Computed values

Compound; Symmetry; Theory; Remark; Magnetic moment [μB/formula unit]
Zr3PbB5; P-3m1; r2SCAN meta-GGA; -; 0.00
SrV3O8; P21/m; r2SCAN meta-GGA; another spin order may be lower; 1.00
Mn9Cd3CN2; P-3m1; HSEsol; another spin order may be lower; 33.41
Zr2Ta3Si; P63/mmc; r2SCAN meta-GGA; -; 0.00
CaCu3Ga2Ru2O12; Pn-3; r2SCAN meta-GGA; -; 3.0
Cr2SiO4; Fddd; revPBE; in its own antiferromagnetic order; 0.00
RuTiAl2; Fm-3m; DFT (PBE); -; 0.49
MnCo3; I4/mmm; r2SCAN meta-GGA; -; 8.33
Sr2CoPdIn4; Amm2; r2SCAN meta-GGA; -; 0.00
Mg2Zr5O12; P-1; r2SCAN meta-GGA; -; 0.00
HfZr3O; Pm-3m; r2SCAN+rVV10; -; 0.00
1T-VSe2; -; DFT-LDA; -; 0.44
MnRu4Si3; Im-3m; DFT (PBE); -; 3.00
NaLi2Ba3Lu2YO9; C2221; r2SCAN+rVV10; -; 0.00
Cr3SiTe4; Cmmm; r2SCAN meta-GGA; -; 3.07
Cs2AgHgBr6; I4/mmm; r2SCAN+rVV10; -; 0.00